Simulation summary

Q: What does DFT (r2SCAN) give for Au1 Ba1 Ga1 Sr1 (Amm2, #38)?
A: The DOS(EF) is 0.78 per eV per atom.

Task: estimate the r2SCAN+U result for Ca1 Cs5 F15 Ni4 (P63/mmc, #194).
Answer: theoretical E_gap 5.2 eV

Q: What does DFT (r2SCAN) give for Ga6 Ta5 V5 (Pm, #6)?
A: The E_form is -0.3 eV/atom.

Task: estimate the r2SCAN+rVV10 with HSE06 band edges result for a Fe_In center in Al1 As2 In1 (R3m, #160).
Answer: ZPL (h⁺ capture at q = -1) 0.82 eV, reorganization energy for hole capture by the q = -1 defect 0.07 eV, photoluminescence peak energy for radiative recombination of a valence-band hole with the defect in charge state -1 0.75 eV and emission linewidth at 300 K for hole capture by the -1 charge state 0.14 eV

Task: estimate the r2SCAN+rVV10 result for Sb-121 Mossbauer data on S3 Sb8 Se9 (P-1, #2).
Answer: mean isomer shift δ with respect to InSb -5.96 mm/s

Task: estimate the DFT (r2SCAN) result for Au1 Ga1 Mn2 (P4/mmm, #123) (remark: metallic, and in good metals electrons carry most of the heat).
Answer: B/G ratio 2.14, longitudinal acoustic velocity 4.13 km s⁻¹, vt 2.21 km s⁻¹, mean sound velocity vm 2.47 km s⁻¹, Debye temperature (ΘD) 295 K and κL,min 0.77 W/m-K

Q: What does r2SCAN+rVV10 with HSE06 band edges give for C2/m CuNbO3(110)/P63mc CdS(10-10)?
A: The hole barrier from CuNbO3 into CdS is -0.0507 eV and the electron barrier from CdS into CuNbO3 is -0.000717 eV.

Task: estimate the DFT (r2SCAN) result for Cu1 Pb1 Rh1 Ti1 (F-43m, #216).
Answer: frequency of the lowest Γ-point optical mode (negative values denote imaginary frequencies) 98.44 cm⁻¹

Task: estimate the DFT (r2SCAN) result for Ni2 Pd1 Ta1 (I4/mmm, #139).
Answer: magnitude of the Ni quadrupole coupling constant 7.04 MHz, max. NQR freq. (Ni) 3.52 MHz, Vzz(Pd) -10.1 ×10²¹ V/m², Pd quadrupolar asymmetry parameter ηQ 0.00, magnitude of the Pd quadrupole coupling constant 161 MHz and max. NQR freq. (Pd) 48.3 MHz

Task: estimate the DFT (r2SCAN) result for Co1 Dy2 Ga8(001) surface (P4/mmm, #123) (DyGa-terminated, with 2 Ga beneath).
Answer: vacuum work function 3.5 eV

Q: What does the study of adsorption in HSE06 (starting from r2SCAN's structures) give for Zr2InC MAX phase(0001) surface?
A: The DFT-HSE06 adsorption energy of atomic hydrogen is -1.598 eV.

Q: What does DFT (r2SCAN) give for Cd1 Hg3 Te4 (R3m, #160) (at a pressure of 1 GPa)?
A: The unit-cell parameter a is 4.613 Å, the unit-cell parameter c is 45.10 Å, the mass per unit volume is 7.340 g/cm³, the average nearest-neighbor distance is 2.821 Å, the shortest Cd nearest-neighbour distance is 2.818 Å and the d_max from Cd to its first coordination shell is 2.820 Å.

Task: estimate the r2SCAN+rVV10 result for a P6222 NbGe2(10-10)/I4/mcm Co2B(101) junction.
Answer: work per unit area to separate the interface into two free surfaces 4.01 J m⁻², minimum distance across the interface d_min 2.30 Å and work function of NbGe2 minus that of Co2B -0.724 eV

Task: estimate the DFT (LDA) result for GaTi36O18 (P3m1).
Answer: mass per unit volume 5.36 g/cm³, E_hull (compound itself excluded from the hull) 88 meV atom⁻¹ and N(EF) 0.38 per eV per atom

Task: estimate the DFT (r2SCAN) result for Tb2Mo3Si4 (P21/c).
Answer: shear elastic modulus 105 GPa, Young modulus 259 GPa, Poisson's coefficient ν 0.24, mass per unit volume 7.88 g/cm³, K 164 GPa and universal elastic anisotropy index 0.08

Q: What does r2SCAN+U give for Ba4 Ca1 Cu2 F28 Fe4 (C2, #5)?
A: The Vzz(Ca) is 1.90 ×10²¹ V/m², the Ca quadrupolar asymmetry parameter ηQ is 0.78, the magnitude of the Ca quadrupole coupling constant is 1.87 MHz, the max. NQR freq. (Ca) is 0.375 MHz, the Vzz(Cu) is -13.7 ×10²¹ V/m² and the Cu quadrupolar asymmetry parameter ηQ is 0.42.

Task: estimate the DFT (r2SCAN) result for B4 Cd3 O12 Zn3 (R3, #146).
Answer: in-plane (ab) hole effective mass 1.8 m_0 and effective mass of holes in the c direction 6.7 m_0

Task: estimate the DFT (r2SCAN) result for Ga4 Mg1 Pt2 Sc1(102) surface (Amm2, #38) (terminated by half a plane of Mg, with Ga beneath).
Answer: vacuum work function 4.2 eV

Task: estimate the r2SCAN+rVV10 result for Sn2TaSe6 (C2/m).
Answer: interband ε2 at 0.5 eV 2.4, interband ε2 at 0.75 eV 3.0, interband ε2 at 1 eV 5.2, interband ε2 at 1.25 eV 8.4, interband ε2 at 1.5 eV 12 and interband ε2 at 2 eV 10

Task: estimate the r2SCAN+rVV10 result for a Fm-3m Rh(111)/I4/mcm Zr2Ni(110) junction.
Answer: work per unit area to separate the interface into two free surfaces 5.85 J m⁻², minimum distance across the interface d_min 2.53 Å and work function of Rh minus that of Zr2Ni 1.78 eV

Q: What does DFT (r2SCAN) give for Ge1 Mo1 V2 (P42/mmc, #131)?
A: The perceptual lightness L* is 82, the CIELAB red-green coordinate a* is -1, the CIE b* is 2 and the CIE 1976 a,b chroma is 3.

Task: estimate the DFT (r2SCAN) result for Cr3 Ga2 V3 (Pmm2, #25).
Answer: Ga 4p electron count per atom (filled states) 2.7 and DOS-weighted average of E − EF over occupied Ga 4p states -3.08 eV

Q: What does DFT (r2SCAN) give for O5 Se1 V1 (C2/c, #15)?
A: The average electron effective mass is 1.60 m_0.

Task: estimate the DFT (r2SCAN) result for Cu4 P3 Se4 (P-1, #2).
Answer: hole effective mass at 27° from the normal to the bc plane 0.56 m_0, hole mass 31° off the ab-plane normal 2.6 m_0 and hole effective mass at 40° from the c axis 3.8 m_0